GaNi2Fe2 in R-3m, rhombohedral | r2SCAN | unit cell volume (hexagonal axes): 174.9 Å³ | number of formula units Z: 3 | volume per atom: 11.66 Å³
Ga2InN3 in I-4m2, tetragonal | PBEsol | volume of the unit cell: 151.7 Å³ | number of atoms in the cell: 12